arsenopyrite-type rhodium diphosphide | r²SCAN with HSE06 band edges | p-type doping limit above the VBM -1.10 eV | depth of the n-type pinning level below EC -0.85 eV